compound & space group & system & functional & remark & result \\
\hline
Cl1 S1 V1 & C2/m & - & MVS & - & density of states within about 0.2 eV of the Fermi level 0.664 states/eV per atom \\
Li5AgCu4 & Cmmm & -1.5% uniaxial strain along [100] & r2SCAN+rVV10 & - & density of states within about 0.2 eV of the Fermi level 0.292 states/eV per atom \\
Sr3 Tl1 & P4/mmm & - & LDA & doubtful: it relaxed to a cell whose proportions differ from the given one's by over 8% & density of states within about 0.2 eV of the Fermi level 0.906 states/eV per atom; mean Fermi velocity 3.225 10⁵ m/s \\
Au2 Ge1 S1 Te2 & P3m1 & lattice parameters set to In2GeSTe2 values & r²SCAN & doubtful: a control may not isolate what it is meant to, or may not be quite as described & density of states within about 0.2 eV of the Fermi level 0.490 states/eV per atom \\